Computed values

formula & symmetry & functional & average volume per atom [Å^3/atom] \\
\hline
Mo$_3$S$_2$Se$_3$Te & Cm & rev-vdW-DF2 & 20.3 \\